According to r²SCAN+rVV10, nickel ditelluride (P6_3mc, hexagonal) has an elastic constant C11 of 110 GPa, an elastic constant C12 of 50.2 GPa, an elastic constant C13 of 26.0 GPa, an elastic constant C33 of 53.9 GPa and an elastic constant C44 of 5.2 GPa.
At the r²SCAN+rVV10 level, Hf2Te3 (P-1, triclinic) shows a formation energy from the elements of -0.9 eV/atom.
Experiment gives HfN (Fm-3m) a work function of 3.7 eV. At the r2SCAN level, the (100) surface plane of B1 hafnium mononitride (HfN termination above HfN) shows a vacuum work function of 2.1 eV.
At the r2SCAN level, Sc2CuSb (Amm2) shows an occupation n_3d per Sc atom of 1.9, a barycentre of the filled part of the Sc 3d band referenced to the Fermi energy of -1.77 eV, an occupation n_3d per Cu atom of 9.7, a barycentre of the filled part of the Cu 3d band referenced to the Fermi energy of -3.32 eV, an occupation n_5s per Sb atom of 1.6 and a barycentre of the filled part of the Sb 5s band referenced to the Fermi energy of -10.33 eV.